r2SCAN predicts that TlLa4AlTiTa4O20 (space group No. 4) has a flatness of the equilibrium crystal habit of 1.68, a Wulff area fraction of the main facet family of 38 % and a weighted surface energy of the Wulff shape of 0.86 J/m².